- monoclinic Ra<sub>5</sub>AmO<sub>6</sub> [C2/m]: DFT-HSE06 computed bandgap 0.0 eV
- tetragonal Sc(SO<sub>4</sub>)Cl [P4/nmm]: DFT-HSE06 computed bandgap 5.8 eV
- trigonal Mg<sub>2</sub>TaO<sub>3</sub> [P-3m1]: vdW-DF-cx+U computed bandgap 0.0 eV
- rhombohedral CsKPtH<sub>2</sub> [R3m]: r2SCAN+rVV10 computed bandgap 2.6 eV
- triclinic C<sub>14</sub>H<sub>20</sub>O<sub>3</sub> [P-1]: DFT-HSE06 computed bandgap 5.8 eV
- monoclinic RbLiCd<sub>3</sub>O<sub>4</sub> [Cm], uniaxial ε_[010] = +1%, ε<sub>⊥</sub> = 0: DD-r2SCANH computed bandgap 2.9 eV
- tetragonal HfS (hafnium monosulfide) [I4<sub>1</sub>md], (1 1 0) facet, slab thickness = 13.1 Å: DFT (LDA) computed bandgap 0.0 eV
- RbMgSb [P4/nmm]: DFT (LDA) computed bandgap 1.0 eV
- monoclinic BaAg<sub>2</sub>IrF<sub>8</sub> [P2/m]: DFT-HSE06 computed bandgap 1.7 eV
- trigonal CuMgCrTe<sub>3</sub> [P3m1]: r2SCAN+rVV10 computed bandgap 0.0 eV
- orthorhombic Sc<sub>2</sub>Zr<sub>2</sub>Ti<sub>3</sub>MnP<sub>4</sub> [Cmm2]: DFT-PBEsol computed bandgap 0.0 eV
- monoclinic Sc<sub>8</sub>GeTe<sub>3</sub> [Pm]: DFT-r2SCAN computed bandgap 0.0 eV